orthorhombic ZnGaAlO₄ [Imma, No. 74] by r2SCAN => conduction-band effective mass along b 0.31 m_0, electron effective mass along c 0.32 m_0, electron effective mass me* along the a direction 0.33 m_0
rhombohedral Hf₂GaN [R3m, No. 160], at 5 GPa by MACE-MPA-0 (machine-learned potential) => volume per atom 15.1 Å^3/atom
monoclinic Sr₂Bi₂O₂S₃ [C2/m, No. 12] by HSE06 + SOC => Seebeck coefficient S (undoped, DOS scattering, 900 K) 500 μV/K
LaMg2Ag3 [P4/mmm] by r2SCAN => reflectivity (450 nm) 67 %, reflectivity (550 nm) 71 %, reflectivity (633 nm) 68 %, reflectivity (650 nm) 69 %
CaHfSb2 [R-3m] by r2SCAN+rVV10 => ε″ (interband, 0.5 eV) 2.8, ε″ (interband, 0.75 eV) 2.8, ε″ (interband, 1 eV) 19, ε″ (interband, 1.25 eV) 22, ε″ (interband, 1.5 eV) 20, ε″ (interband, 2 eV) 8.9
trigonal K₃At₂Cl [P3̄m1, No. 164] by r2SCAN + SOC => valence-band spin-splitting energy 0.00 meV, α (VB spin splitting) 0.00 eV Å, spin splitting of the conduction band 0.00 meV, linear spin-splitting coefficient of the conduction band 0.00 eV Å
orthorhombic BaSnSi₂O₆ [Cmcm, No. 63], at T = 300 K by r2SCAN => 100 × F_cubic/F_harmonic at classical thermal displacements 13, Γ_4ph as a percentage of Γ_total for heat-carrying phonons 11, 100 × κC/(κP + κC) 11
vertical W₀.₅Mo₀.₅S₂/HfSSe heterostructure of monolayers by r2SCAN+rVV10 with HSE06 band edges (remark: this method failed a lab check: barrier for holes) => barrier height for holes going from HfSSe to W0.5Mo0.5S2 -0.127 eV
tetragonal Ti₅In₂Al [I4/mmm, No. 139] by r2SCAN => Ti 3d contribution to N(EF) in states per eV per Ti atom 1.05, In 5s contribution to N(EF) in states per eV per In atom 0.038, In 5p contribution to N(EF) in states per eV per In atom 0.30, Al 3p contribution to N(EF) in states per eV per Al atom 0.20
chalcopyrite CuAlS₂ by HSE06 => theoretical band gap 3.16 eV; vs experimental value: band gap 3.5 eV (chalcopyrite)
tetragonal Ca₂Rh₃IrSb₄ [P4̄m2, No. 115] by r2SCAN => resistivity–mean free path product along the worst axis 86.6 ×10⁻¹⁶ Ω m², transport spin polarization -1 %
tetragonal Hf₂ZrAu₄Sn₄ [I4̄2m, No. 121] by r2SCAN => theoretical band gap 0.52 eV
orthorhombic TaNb₁₁ [Immm, No. 71], under biaxial strain of -0.5% in the (010) plane by r2SCAN => theoretical band gap 0.00 eV
La2ScIn [P21/m] by r2SCAN => intraband plasma frequency 1.44 eV, rms band velocity at the Fermi level 1.84 ×10⁵ m/s, ρ·λ 47.2 ×10⁻¹⁶ Ω m², plasma frequency along the direction where it is lowest 1.14 eV, maximum Drude plasma frequency 1.82 eV, product of resistivity and electron mean free path along the most favourable axis 31.4 ×10⁻¹⁶ Ω m²
cubic Rb₂NaZnF₆ [Fm3̄m, No. 225] by PBEsol => lowest Γ-point phonon frequency excluding acoustic modes (imaginary reported as negative) 80.79 cm-1
monoclinic Y₂NiSn₂ [C2/m, No. 12] by r2SCAN => shear modulus 43.0 GPa, E-modulus 110 GPa, Poisson coefficient 0.28, mass density 6.78 g/cm3, bulk modulus of elasticity 83.8 GPa, elastic anisotropy index Aᵁ 0.25